r2SCAN predicts that Lu3AlO6 (R-3) (at 600 K) has a κ_ph of 5.2 W m-1 K-1, a phonon thermal conductivity of the isotopically pure crystal of 5.2 W m-1 K-1, a lattice thermal conductivity at a grain size of 100 nm of 3.5 W m-1 K-1, a lattice thermal diffusivity α_L of 1.7 mm²/s, a heat capacity at constant volume (C_v) of 3.12 MJ/(m³ K) and a heat-capacity-weighted relative anharmonic linewidth (% of phonon frequency) of 3.4.
r2SCAN predicts that TiTaRhAu (P4mm) has a minimum Ta–Rh interatomic distance of 2.63 Å and a minimum Ti–Au interatomic distance of 2.70 Å.
r2SCAN+U+rVV10 predicts that Na3Li3CrBr8 (C2/m) has a μ_0M of 0.13 T.
HSE06 gives Ti_{Hf} in ordered Hf0.75Ti0.25O2 (P-1) (site multiplicity 2, Wyckoff letter i, coordinates 0.22, 0.79, 0.77) an E(0/-) - E_VBM of 3.81 eV and an E_CBM - E(0/-) of 0.85 eV.
r2SCAN+rVV10 gives Sb2TeS2 (R-3m) an energy above the convex hull of 109 meV/atom, a cohesive energy (E_coh) of 3.00 eV per atom, a D_calc of 5.36 g/cm^3 and an energy of formation including the spin-orbit interaction of -0.134 eV per atom.
r2SCAN gives MgTiWO6 (P-31c) an effective mass of electrons of 5.90 m_0.
r2SCAN+U gives AlMoO(PO4)2 (P4/ncc) a valence-band separation E_v1 − E_v2 within the VBM spin channel of 0.00 eV.
r2SCAN predicts that WIr2Co (Amm2) has a ΔH_f of -0.24 eV per atom.